- BiInSe₂ (space group R-3m): r2SCAN+rVV10 unit-cell volume (hexagonal axes) 336.6 Å³, number of formula units Z 3
- Cd₂Mg₄S₅Se (space group P3m1): PBEsol cell volume V (12 atoms) 286.3 Å³
- CdSe (space group Fm-3m): r2SCAN+D4 cell volume V 182.4 Å³, number of atoms in the cell 8
- CaAl₂TiO₆ (space group R-3): rigid-ion Morse (force field) volume of the unit cell (hexagonal axes) 346.9 Å³, number of atoms in the cell 30, volume per atom 11.56 Å³
- AgAu₅Ga₂ (space group I4/mmm): SOGGA cell volume V (Z = 2) 263.7 Å³, volume per atom 16.48 Å³
- SrMg₃C₈ (space group Cm): HSE06 unit-cell volume (24 atoms) 334.1 Å³, volume per atom 13.92 Å³
- WNb₃Si₄ (space group Pm): PET-MAD-S 1.6 (machine-learned potential) (remark: doubtful: it relaxed to a cell whose proportions differ from the given one's by over 8%) volume of the unit cell 119.5 Å³, number of formula units Z 1
- VMo₃N₄ (space group P-3m1): MACE-MPA-0 (machine-learned potential) volume of the unit cell 77.81 Å³, number of formula units Z 1
- Hf8Sn (space group I4/mmm): PET-OMAD-S (machine-learned potential) conventional cell volume 387.4 Å³, number of formula units Z 2
- MgTeO₄ (space group P2/c): r²SCAN volume of the unit cell 132.1 Å³, number of atoms in the cell 12
- Nb₂Ga (space group P-62m): PBEsol conventional cell volume (9 atoms) 152.1 Å³
- LaMn₂F₁₁ (space group I4/mcm): PBE+U cell volume 799.1 Å³, number of formula units Z 4
- RbCuFCl₂ (space group I4/mcm): r2SCAN+D4 volume of the unit cell 422.9 Å³, number of formula units Z 4
- ordered Ti₀.₅Zr₀.₅ (space group I4/mmm): r2SCAN+SOC unit cell volume 321.2 Å³, number of atoms in the cell 16
- RbAu (space group Fm-3m): PBEsol unit-cell volume (8 atoms) 324.2 Å³
- NbGaC₂ (space group P-3m1): PBEsol unit cell volume (Z = 2) 102.1 Å³